Simulation summary

When CrFeIr2 (space group P4/mmm, no. 123) is calculated with DFT-r2SCAN, the distance to the convex hull is 0.0 meV atom⁻¹, the atomisation energy per atom is 5.84 eV per atom, the Fermi-level density of states is 0.49 per eV per atom, the bare Sommerfeld coefficient is 4.60 mJ/(mol K²), the theoretical density is 15.25 g/cm^3 and the ΔH_f (incl. SOC) is -0.242 eV per atom.
We ran DFT-r2SCAN on Ba5Sr4Ca3 (space group P-1, no. 2) and found that its distance to the convex hull is 20 meV atom⁻¹, its atomisation energy per atom is 1.96 eV per atom, its Fermi-level density of states is 0.66 per eV per atom, its bare Sommerfeld coefficient is 18.7 mJ/(mol K²) and its theoretical density is 2.79 g/cm^3.
We ran DFT-r2SCAN on FeRh6Zn5 (space group Immm, no. 71) and found that its distance to the convex hull is 4 meV atom⁻¹, its atomisation energy per atom is 4.14 eV per atom, its Fermi-level density of states is 0.43 per eV per atom, its bare Sommerfeld coefficient is 12.1 mJ/(mol K²) and its theoretical density is 10.42 g/cm^3.
We ran DFT-r2SCAN on La2Au4InGa3 (space group P-4m2, no. 115) and found that its distance to the convex hull is 6 meV atom⁻¹, its atomisation energy per atom is 3.99 eV per atom, its Fermi-level density of states is 0.55 per eV per atom, its bare Sommerfeld coefficient is 13.0 mJ/(mol K²), its theoretical density is 10.66 g/cm^3 and its ΔH_f (incl. SOC) is -0.762 eV per atom.
We ran PBEsol+DMFT on Ti2Cd (space group I4/mmm, no. 139) and found that its Sommerfeld coefficient γ is 6.693 mJ/(mol K²).
We ran DFT-r2SCAN on LaRh2Ga (space group Pmmn) and found that its distance to the convex hull is 77 meV atom⁻¹, its atomisation energy per atom is 5.20 eV per atom, its Fermi-level density of states is 0.36 per eV per atom, its bare Sommerfeld coefficient is 3.36 mJ/(mol K²) and its theoretical density is 8.86 g/cm^3.
We ran DFT-r2SCAN on Sc7Ni3 (space group P63mc) and found that its distance to the convex hull is 44 meV atom⁻¹, its atomisation energy per atom is 4.48 eV per atom, its Fermi-level density of states is 1.29 per eV per atom, its bare Sommerfeld coefficient is 30.4 mJ/(mol K²) and its theoretical density is 4.09 g/cm^3.
When CoAu2Sn6 (space group P21/c, no. 14) is calculated with DFT-r2SCAN, the distance to the convex hull is 118 meV atom⁻¹, the atomisation energy per atom is 3.41 eV per atom, the Fermi-level density of states is 0.47 per eV per atom, the bare Sommerfeld coefficient is 9.99 mJ/(mol K²), the theoretical density is 9.48 g/cm^3 and the ΔH_f (incl. SOC) is 0.053 eV per atom.
When Ni2Ge2TeSe (space group P21) is calculated with PBEsol+DMFT, the Sommerfeld coefficient γ is 3.996 mJ/(mol K²).
We ran DFT-r2SCAN on Sc2MgSiC (space group P4/mmm) and found that its distance to the convex hull is 23 meV atom⁻¹, its atomisation energy per atom is 4.98 eV per atom, its Fermi-level density of states is 0.09 per eV per atom, its bare Sommerfeld coefficient is 1.05 mJ/(mol K²) and its theoretical density is 3.05 g/cm^3.
When Y2RuAl3 (space group R-3m, no. 166) is calculated with DFT-r2SCAN, the distance to the convex hull is 59 meV atom⁻¹, the atomisation energy per atom is 4.83 eV per atom, the Fermi-level density of states is 0.64 per eV per atom, the bare Sommerfeld coefficient is 9.00 mJ/(mol K²) and the theoretical density is 5.21 g/cm^3.
We ran PET-MAD, harmonic, at constant volume, on a structure that the potential relaxed and DFT didn't on Hf3P4 (space group P4/nmm, no. 129) and found that its harmonic vibrational heat capacity at T = 298 K using a machine-learning force field (MLFF) is 156.1 J/(mol K).
When LaNbSe4 (space group P2/c) is calculated with PET-MAD, harmonic, on a structure that the potential relaxed and DFT didn't, the upper edge divided by lower edge of the lowest-frequency gap in the phonon spectrum computed with a machine-learning force field (1 without a gap) is 1.1, the MLIP zero-point energy E_ZPE is 26.3 meV atom⁻¹ and the vibrational entropy at 298 K from a machine-learning potential is 231.0 J/(mol K).
We ran PBEsol+DMFT on ZrV2S4Se2 (space group P-3m1) (-2.25% biaxial strain in the (0001) plane, other dimensions held) and found that its Sommerfeld coefficient γ is 39.465 mJ/(mol K²).
We ran DFT-r2SCAN on calcium oxalate (CaC2O4) (space group Pmna, no. 53) and found that its entropy of lattice vibrations at 50 K is 11.2 J/(mol K), its entropy of lattice vibrations at 100 K is 35.7 J/(mol K), its entropy of lattice vibrations at 200 K is 83.3 J/(mol K), its entropy of lattice vibrations at 298 K is 121.8 J/(mol K), its entropy of lattice vibrations at 600 K is 208.6 J/(mol K) and its entropy of lattice vibrations at 1000 K is 285.6 J/(mol K).
We ran DFT-r2SCAN on Sc3Hf2TaN6 (space group C2/m) and found that its distance to the convex hull is 55 meV atom⁻¹, its atomisation energy per atom is 7.10 eV per atom, its Fermi-level density of states is 0.27 per eV per atom, its bare Sommerfeld coefficient is 7.6 mJ/(mol K²), its theoretical density is 9.32 g/cm^3 and its ΔH_f (incl. SOC) is -1.972 eV per atom.
When BaZnH4 (space group Pnma, no. 62) is calculated with r2SCAN, harmonic, the upper edge divided by lower edge of the lowest-frequency gap in the r2SCAN phonon spectrum (set to 1 without a gap) is 2.46, the DFT-r2SCAN zero point energy is 123.3 meV atom⁻¹ and the harmonic vibrational entropy at 298 K from r2SCAN is 106.2 J/(mol K).
When aluminum nitride (AlN) is calculated with r2SCAN, harmonic, at constant volume, the harmonic heat capacity C_V at 298 K (r2SCAN) is 29.6 J/(mol K). Measurements on it find a heat capacity of 30.4 J/(mol K).
We ran r2SCAN+rVV10 on NpCmPo6 (space group Amm2, no. 38) and found that its atomisation energy per atom is 3.75 eV per atom, its Fermi-level density of states is 0.29 per eV per atom, its bare Sommerfeld coefficient is 0.83 ×10⁻⁴ k_B/K per atom, its theoretical density is 10.62 g/cm^3, its net magnetic moment is 3.85 μB per formula unit and its ΔH_f (incl. SOC) is -0.676 eV per atom.
When Y2CrO6 (space group I-42m) is calculated with a learned potential, harmonic, on a structure that the potential relaxed and DFT didn't, the upper edge divided by lower edge of the lowest-frequency gap in the phonon spectrum computed with a machine-learning force field (1 without a gap) is 1.5, the MLIP zero-point energy E_ZPE is 69.5 meV atom⁻¹ and the vibrational entropy at 298 K from a machine-learning potential is 186.3 J/(mol K).
We ran PBEsol+DMFT on Zr4Ir2Co (space group R-3m, no. 166) (ε_biax = +2% in the (0001) plane) and found that its Sommerfeld coefficient γ is 25.263 mJ/(mol K²).
When Tl2Ta2O7 (space group Fd-3m) is calculated with DFT-r2SCAN, the distance to the convex hull is 48 meV atom⁻¹, the atomisation energy per atom is 5.90 eV per atom, the Fermi-level density of states is 0.04 per eV per atom, the bare Sommerfeld coefficient is 1.0 mJ/(mol K²), the theoretical density is 9.78 g/cm^3 and the ΔH_f (incl. SOC) is -2.237 eV per atom.
We ran r2SCAN+rVV10 on Co(CH4N2S)2(SCN)2 (space group P-1, no. 2) and found that its heat capacity at 50 K and constant volume is 74 J/(mol K), its heat capacity at 100 K and constant volume is 150 J/(mol K), its heat capacity at 200 K and constant volume is 244 J/(mol K), its heat capacity at 298 K and constant volume is 306 J/(mol K), its heat capacity at 600 K and constant volume is 407 J/(mol K) and its heat capacity at 1000 K and constant volume is 469 J/(mol K).
We ran DFT-r2SCAN on BaPd12Ge6 (space group R-3m) and found that its distance to the convex hull is 46 meV atom⁻¹, its atomisation energy per atom is 4.45 eV per atom, its Fermi-level density of states is 0.45 per eV per atom, its bare Sommerfeld coefficient is 20.3 mJ/(mol K²) and its theoretical density is 9.30 g/cm^3.
We ran DFT-PBEsol on alpha-CdSO4 (space group Pmn21) (at 8 GPa) and found that its wavenumber of the lowest-lying optical phonon at the Brillouin zone centre (negative if imaginary) is 62.26 cm^-1, its isotropically averaged linear thermal expansion coefficient (TEC) at room temperature is 7.661 ppm/K, its Grüneisen constant γ at room temperature is 1.079, its Cp (300 K) is 100.20 J/(mol K) and its entropy at 298.15 K is 117.30 J/(mol K). In the lab, CdSO4 (orthorhombic, Pmn21) at ambient pressure shows a heat capacity of 99.6 J/(mol K) and a standard entropy of 123 J/(mol K) (298 K).
When amorphous GeSbSe (atomic ratio Ge:Sb:Se = 17:50:33) is calculated with r2SCAN+rVV10 (remark: a learned potential made the glass), the vibrational entropy at 300 K is 5.30 k_B per atom and the zero-point vibrational energy is 22.4 meV atom⁻¹.
We ran DFT-r2SCAN on FeAu8 (space group I4/mmm, no. 139) and found that its distance to the convex hull is 43 meV atom⁻¹, its atomisation energy per atom is 3.52 eV per atom, its Fermi-level density of states is 0.40 per eV per atom, its bare Sommerfeld coefficient is 8.46 mJ/(mol K²), its theoretical density is 17.56 g/cm^3 and its ΔH_f (incl. SOC) is 0.037 eV per atom.
When La4ZnSe2S (space group P2/m) is calculated with r2SCAN+rVV10, the distance to the convex hull is 53 meV atom⁻¹, the atomisation energy per atom is 5.17 eV per atom, the Fermi-level density of states is 0.48 per eV per atom, the bare Sommerfeld coefficient is 9.12 mJ/(mol K²) and the theoretical density is 6.03 g/cm^3.
When RhPtNi2Cu4 (space group Fmm2, no. 42) is calculated with PBEsol+DMFT, the Sommerfeld coefficient γ is 40.200 mJ/(mol K²).
When CaCu5-type EuCu5 is calculated with DFT-r2SCAN, the distance to the convex hull is 0.0 meV atom⁻¹, the atomisation energy per atom is 3.72 eV per atom, the Fermi-level density of states is 0.56 per eV per atom, the bare Sommerfeld coefficient is 7.86 mJ/(mol K²) and the theoretical density is 8.58 g/cm^3.
We ran DFT-r2SCAN on V4AlC2Sb (space group P-6m2) and found that its distance to the convex hull is 129 meV atom⁻¹, its atomisation energy per atom is 5.42 eV per atom, its Fermi-level density of states is 0.58 per eV per atom, its bare Sommerfeld coefficient is 10.96 mJ/(mol K²), its theoretical density is 6.13 g/cm^3 and its ΔH_f (incl. SOC) is -0.411 eV per atom.
We ran DFT-r2SCAN on GdRh3Si2 (space group P6/mmm, no. 191) and found that its distance to the convex hull is 51 meV atom⁻¹, its atomisation energy per atom is 6.01 eV per atom, its Fermi-level density of states is 0.24 per eV per atom, its bare Sommerfeld coefficient is 3.42 mJ/(mol K²) and its theoretical density is 9.04 g/cm^3.